Q: What does PET-OMat-S (machine-learned potential) give for Co4AlSi3 in Im-3m, No. 229?
A: The shear modulus (Hill average) is 62.58 GPa, the Young's modulus (Hill average) is 169.1 GPa, the highest zone-centre vibration of the computed cell is 381.7 cm⁻¹, the energy of mixing from CoSi and CoAl in the Pm-3m structure is -28.16 meV/atom, the Poisson's ratio (Hill average) is 0.351 and the longitudinal speed of sound in a polycrystal is 6.442 km/s.

Q: What does DFT-PBEsol give for Ca2MgNAs in P4/mmm, No. 123?
A: The shear modulus (Hill average) is 60.09 GPa, the Young's modulus (Hill average) is 141.2 GPa, the elastic constant C11 is 157.9 GPa, the elastic constant C12 is 17.69 GPa, the elastic constant C13 is 34.59 GPa and the elastic constant C33 is 164.5 GPa.

Task: estimate the PET-OMAD-S (machine-learned potential) result for Ga2BAs2Sb in P3m1, No. 156.
Answer: shear modulus (Hill average) 34.64 GPa, Young's modulus (Hill average) 89.67 GPa, elastic constant C11 120.8 GPa, elastic constant C12 48.77 GPa, elastic constant C13 38.27 GPa and elastic constant C33 164.9 GPa

Task: estimate the SevenNet-l3i5 (machine-learned potential) result for Ba2GaSn in Amm2, No. 38.
Answer: shear modulus (Hill average) 8.47 GPa, Young's modulus (Hill average) 22.45 GPa, Poisson's ratio (Hill average) 0.325, longitudinal speed of sound in a polycrystal 2.561 km/s, transverse speed of sound in a polycrystal 1.304 km/s and elastic Debye temperature 128.7 K

Task: estimate the PET-OMAD-S (machine-learned potential) result for ScRhCuZn in F-43m.
Answer: shear modulus (Hill average) 19.39 GPa, Young's modulus (Hill average) 55.48 GPa, elastic constant C11 133.8 GPa, elastic constant C12 132.0 GPa, elastic constant C44 60.34 GPa and Poisson's ratio (Hill average) 0.430

Q: What does Stillinger-Weber (force field) give for Hg2Cd4S3Se3 in P3m1?
A: The shear modulus (Hill average) is 30.29 GPa, the Young's modulus (Hill average) is 77.52 GPa, the elastic constant C11 is 102.0 GPa, the elastic constant C12 is 39.89 GPa, the elastic constant C13 is 34.87 GPa and the elastic constant C33 is 104.4 GPa.

Q: What does PET-OMat-S+D3(BJ) (machine-learned potential) give for Ac2SH4 in R-3m, No. 166?
A: The shear modulus (Hill average) is 41.30 GPa, the Young's modulus (Hill average) is 104.0 GPa, the elastic constant C11 is 145.4 GPa, the elastic constant C12 is 46.61 GPa, the elastic constant C13 is 36.85 GPa and the elastic constant C33 is 119.3 GPa.

Task: estimate the MACE-MPA-0 (machine-learned potential) result for Pd4Cd3Al in I4/mmm.
Answer: shear modulus (Hill average) 33.15 GPa, Young's modulus (Hill average) 90.41 GPa, elastic constant C11 152.1 GPa, elastic constant C12 69.59 GPa, elastic constant C13 105.9 GPa and elastic constant C33 130.2 GPa